First-principles data

Crystal & Space group & Theory & Interband ε$_2$ at 0.5 eV & Interband ε$_2$ at 0.75 eV & Interband ε$_2$ at 1 eV & Interband ε$_2$ at 1.25 eV & Interband ε$_2$ at 1.5 eV & Interband ε$_2$ at 2 eV \\
\hline
BiPd$_3$Ca & Imma, No. 74 & DFT-r2SCAN & 45 & 31 & 34 & 32 & 27 & 16 \\